First-principles data

formula, space group, system, method, remark, calculated band gap [eV]
TiTeS, C2/m, -, r2SCAN+rVV10, -, 0.00
RuNi₅, Amm2, -, PBEsol, -, 0.00
Ta₂HfS₂Se₄, P3m1, under 4 GPa pressure, rev-vdW-DF2, -, 0.00
CsTmS₂, P6₃/mmc, -, r2SCAN+rVV10, 4f levels left out, 2.50